First-principles data

formula; space group; method; result
Sr2PtInO6; P21/c; DFT-r2SCAN; stiffness coefficient c46 1.0 GPa
Ag3VSe2S2; Cmm2; r2SCAN+rVV10; "stiffness coefficient c44 5.2 GPa; stiffness coefficient c55 4.2 GPa; stiffness coefficient c66 17.5 GPa"
Mg6Rh5Pd; Cmmm; DFT-r2SCAN; "stiffness coefficient c11 217 GPa; stiffness coefficient c12 64.3 GPa; stiffness coefficient c13 92.4 GPa; stiffness coefficient c22 217 GPa; stiffness coefficient c23 92.4 GPa; stiffness coefficient c33 188 GPa"
La4PTe2S; P2/m; r2SCAN+rVV10; "stiffness coefficient c44 56.8 GPa; stiffness coefficient c55 56.0 GPa; stiffness coefficient c66 40.8 GPa; stiffness coefficient c15 -24.3 GPa; stiffness coefficient c25 24.4 GPa; stiffness coefficient c35 0.1 GPa"
hafnium (Hf); R-3m; DFT-r2SCAN; "stiffness coefficient c11 194 GPa; stiffness coefficient c12 76.3 GPa; stiffness coefficient c13 60.9 GPa; stiffness coefficient c33 202 GPa; stiffness coefficient c44 51.3 GPa; stiffness coefficient c14 6.8 GPa"
Ba2Cu3P4; Ibam; DFT-r2SCAN; "stiffness coefficient c44 28.6 GPa; stiffness coefficient c55 54.1 GPa; stiffness coefficient c66 48.2 GPa"
Ba4InTaO8; Cmmm; DFT-r2SCAN; "stiffness coefficient c11 186 GPa; stiffness coefficient c12 75.5 GPa; stiffness coefficient c13 65.5 GPa; stiffness coefficient c22 191 GPa; stiffness coefficient c23 76.3 GPa; stiffness coefficient c33 186 GPa"
Ag3Zn2Al; P4/mmm; DFT-r2SCAN; "stiffness coefficient c11 120 GPa; stiffness coefficient c12 107 GPa; stiffness coefficient c13 104 GPa; stiffness coefficient c33 121 GPa; stiffness coefficient c44 67.0 GPa; stiffness coefficient c66 70.3 GPa"